Compound, Space group, Method, Result
LaSnSbSe6, P312, PBEsol, unit-cell volume (9 atoms) 257.8 Å³; volume per atom 28.65 Å³
Ga7Ru(BF4)8, P1, r2SCAN, unit-cell volume 698.4 Å³; number of atoms in the cell 48
In3GaAl2As5P, Cm, r2SCAN, unit-cell volume (24 atoms) 601.0 Å³; volume per atom 25.04 Å³
MgMnFe4O8, F-43m, PBE+U, unit-cell volume 632.2 Å³; number of atoms in the cell 56; volume per atom 11.29 Å³
zinc-blende manganese sulfide, -, r2SCAN+rVV10, unit-cell volume (8 atoms) 167.7 Å³
Mg2PtZn, Fm-3m, SCAN+rVV10, unit-cell volume 247.1 Å³; number of formula units Z 4; volume per atom 15.44 Å³
In2Ga2AlP2As3, Cm, PBEsol, unit-cell volume 473.9 Å³; number of formula units Z 2
Pt2Pd, I4/mmm, PBEsol, unit-cell volume (Z = 2) 89.04 Å³
Nb4Al3, I4/mmm, PET-OMAD-S (machine-learned potential), unit-cell volume (Z = 2) 239.1 Å³
Ti2NbO, Cmmm, r2SCAN+rVV10, unit-cell volume 108.9 Å³; number of formula units Z 2; volume per atom 13.61 Å³
NbCuZnIn, Pmmm, r2SCAN, unit-cell volume (Z = 1) 64.56 Å³
NaMnCrS4, Imma, PBE, unit-cell volume (Z = 4) 555.2 Å³
ordered Zr0.5Hf0.5C, P4/mmm, PET-OMat-S (machine-learned potential), unit-cell volume (4 atoms) 51.17 Å³
CaCdZnS3, P3m1, PET-OMat-S (machine-learned potential), unit-cell volume (6 atoms) 154.3 Å³
Mg2(SO4)(TeO3), P1, r2SCAN, unit-cell volume 154.9 Å³; number of atoms in the cell 11
BeSe, P-3m1, r2SCAN+D3(BJ), unit-cell volume 73.06 Å³; number of formula units Z 2